At the PET-MAD-S 1.6 (machine-learned potential) level, YNbSi (I4/mmm) shows a unit cell volume of 248.6 Å³ and a number of atoms in the cell of 12.
At the r2SCAN level, Cd₂Sn₂HgTe₅ (P1) shows a unit cell volume of 296.2 Å³ and a number of atoms in the cell of 10.
At the r2SCAN level, L12 Pd₃Ag shows a unit cell volume of 61.70 Å³ and a number of formula units Z of 1.
At the PBE level, FeN (Fm-3m) (remark: not the ground state; doubtful) shows a unit cell volume of 66.01 Å³ and a number of atoms in the cell of 8.
At the PBEsol level, cobalt monosilicide (Fm3̄m) shows a unit cell volume of 97.97 Å³ and a number of atoms in the cell of 8.
At the r2SCAN level, Na₂PO₂N (Cmc2₁) shows a unit cell volume of 299.0 Å³ and a number of formula units Z of 4.
At the MACE-MPA-0 (machine-learned potential) level, vanadium sesquioxide (Pnma) shows a unit cell volume of 200.1 Å³ and a number of atoms in the cell of 20.
According to r²SCAN+rVV10, Zr₁₅Zn₂AlSb₂ (R3̄m) has a unit cell volume (hexagonal axes, 60 atoms) of 1261 Å³.
At the PBEsol level, AuCu₂GeTe₄ (P1) shows a unit cell volume (16 atoms) of 432.4 Å³.
According to PET-OMat-S (machine-learned potential), Pr2MgSnO6 (P4/mmm) has a unit cell volume (10 atoms) of 129.4 Å³.
At the LAK level, GaAlP₂ (P4̄m2) shows a unit cell volume of 83.55 Å³ and a number of formula units Z of 1.
At the PET-OMAD-S (machine-learned potential) level, IrRh₃In₄ (Im3̄m) shows a unit cell volume (16 atoms) of 260.9 Å³ and a volume per atom of 16.30 Å³.
At the r2SCAN level, Mn2TaAl (P4/mmm) shows a unit cell volume of 59.40 Å³ and a number of formula units Z of 1.
According to r2SCAN, Zn₂Hg₂SeTe₃ (Cm) has a unit cell volume of 487.0 Å³, a number of formula units Z of 2 and a volume per atom of 30.43 Å³.
At the r2SCAN level, Pd₅Cu₃ (I4mm) shows a unit cell volume (Z = 2) of 219.2 Å³ and a volume per atom of 13.70 Å³.
At the PBEsol level, rocksalt cadmium sulfide shows a unit cell volume of 157.2 Å³, a number of formula units Z of 4 and a volume per atom of 19.65 Å³.
According to PET-OMAD-S (machine-learned potential), BaPb₃ (R3̄m) has a unit cell volume (hexagonal axes) of 1176 Å³, a number of formula units Z of 9 and a volume per atom of 32.65 Å³.
According to r²SCAN+rVV10, Cs3BeI5 (I4/mcm) has a unit cell volume of 1592 Å³, a number of formula units Z of 4 and a volume per atom of 44.22 Å³.
At the r2SCAN level, CdBeSSe (Pmm2) shows a unit cell volume (4 atoms) of 83.43 Å³.
At the r2SCAN level, Ra(OH)Br (Pnma) shows a unit cell volume of 376.8 Å³, a number of formula units Z of 4 and a volume per atom of 23.55 Å³.
At the PET-OMat-S (machine-learned potential) level, YSc₂InN₄ (I4̄m2) shows a unit cell volume of 204.2 Å³ and a number of formula units Z of 2.
At the r2SCAN level, CaY₅As₄ (P3̄m1) shows a unit cell volume (Z = 1) of 283.1 Å³ and a volume per atom of 28.31 Å³.
According to r2SCAN, chalcopyrite zinc tin arsenide has a unit cell volume (Z = 4) of 404.7 Å³.
According to PBEsol, NbNiSi (Imma) has a unit cell volume (Z = 4) of 154.2 Å³.
According to r²SCAN+D3(BJ), Mg₂Al₂S₃Te₂ (P3̄m1) has a unit cell volume (Z = 1) of 214.6 Å³ and a volume per atom of 23.84 Å³.
According to PBE+U, Sr₃AuVO₆ (R3̄c) has a unit cell volume (hexagonal axes, Z = 6) of 956.3 Å³ and a volume per atom of 14.49 Å³.
At the r2SCAN level, Sn₂GeTeSe₃ (P1) shows a unit cell volume (Z = 1) of 191.1 Å³.
At the r2SCAN level, CuAlGaSe4 (I-4) shows a unit cell volume of 328.1 Å³, a number of atoms in the cell of 14 and a volume per atom of 23.43 Å³.
According to r²SCAN+rVV10, scandium oxyhydroxide (Cmc2₁) has a unit cell volume (Z = 4) of 167.8 Å³.
According to r2SCAN, α-stannous pyrophosphate has a unit cell volume (Z = 2) of 340.1 Å³.
According to PBE0, CuFeS2 (I-42d) has a unit cell volume of 297.9 Å³ and a number of formula units Z of 4.
At the MACE-MPA-0 (machine-learned potential) level, In₂AlSb₃ (Imm2) shows a unit cell volume (Z = 2) of 406.0 Å³ and a volume per atom of 33.83 Å³.